HSE06 run on KCs4CuO2Se (P4/mmm) finished: cell volume (Z = 1) = 313.8 Å³
r²SCAN+rVV10 run on B6PoO12 (R-3) finished: cell volume V (hexagonal axes, Z = 3) = 591.1 Å³, volume per atom = 10.37 Å³
r²SCAN+rVV10 run on K2OsF6 (P-3m1) finished: volume of the conventional unit cell (9 atoms) = 128.3 Å³
MACE-MPA-0 (machine-learned potential) run on CdHgS2 (R3m) finished: unit-cell volume (hexagonal axes, 24 atoms) = 641.6 Å³
r²SCAN run on LaIr2AsSi (I4mm) finished: volume of the conventional unit cell (10 atoms) = 180.2 Å³
r²SCAN+rVV10 run on RbCd2Zn2Sb3 (P4mm) finished: unit cell volume = 228.8 Å³, number of formula units Z = 1, volume per atom = 28.60 Å³
r²SCAN run on Nb2CN (R-3m) finished: unit cell volume (hexagonal axes) = 133.0 Å³, number of atoms in the cell = 12
PBEsol run on Sr2GaNbO6 (I4/m) finished: cell volume (20 atoms) = 242.9 Å³, volume per atom = 12.15 Å³
r²SCAN+U run on Mn4NCl5 (C2/c) finished: cell volume (Z = 4) = 787.6 Å³, volume per atom = 19.69 Å³
WC run on BaAu5 (P6/mmm) finished: volume of the unit cell (6 atoms) = 132.1 Å³
r²SCAN run on Hf3VCN3 (Pmmm) (remark: doubtful) finished: conventional cell volume (Z = 1) = 90.94 Å³, volume per atom = 11.37 Å³
r²SCAN run on AlVMoO7 (P2_1) finished: unit cell volume = 298.6 Å³, number of formula units Z = 2
r²SCAN+rVV10 run on ZrCrAu8 (P4/m) finished: cell volume V (10 atoms) = 172.6 Å³, volume per atom = 17.26 Å³
PET-MAD-S 1.6 (machine-learned potential) run on ordered LuSe0.8S0.2 (I4/mmm) finished: volume of the unit cell = 432.8 Å³, number of atoms in the cell = 20
PET-OMat-S (machine-learned potential) run on Zr3MoAu2 (P4/mmm) finished: conventional cell volume (6 atoms) = 118.0 Å³
r²SCAN+D4 run on IrSe2 (Pnma) finished: volume of the conventional unit cell = 470.2 Å³, number of formula units Z = 8, volume per atom = 19.59 Å³
LDA run on CsBiF6 (R-3) finished: volume of the unit cell (hexagonal axes, 24 atoms) = 395.7 Å³
r²SCAN run on TlCuZrS3 (Cmcm) finished: volume of the conventional unit cell = 520.3 Å³, number of atoms in the cell = 24, volume per atom = 21.68 Å³
HSE06 run on Na2YLiI5Br (P1) finished: unit cell volume (Z = 1) = 378.8 Å³
r²SCAN run on Gd2Pd3PtSn2 (P3m1) finished: unit-cell volume = 163.8 Å³, number of formula units Z = 1
r²SCAN+U run on LiMnRuBr6 (P312) finished: conventional cell volume = 245.1 Å³, number of formula units Z = 1
r²SCAN run on hcp Na finished: unit-cell volume (2 atoms) = 75.67 Å³
r²SCAN run on Be3TaN3 (P6_3/mmc) finished: volume of the unit cell (Z = 4) = 222.0 Å³
HSE06 run on Sr6S5Se (C2/m) finished: cell volume V (Z = 2) = 673.4 Å³, volume per atom = 28.06 Å³